Simulation summary

## cubic Pb₂HfNbO₆ in Fm-3m, cubic
PBEsol+DMFT results
γ: 17.36 mJ/(mol K²)